Q: What does r²SCAN+rVV10 give for LiZr$_3$In$_4$ (P4/mmm, tetragonal)?
A: The volume of the unit cell (8 atoms) is 165.3 Å³.

Q: What does DFT-PBE give for TiO$_2$ (Fd$\bar{3}$m, cubic)?
A: The unit cell volume (24 atoms) is 593.5 Å³.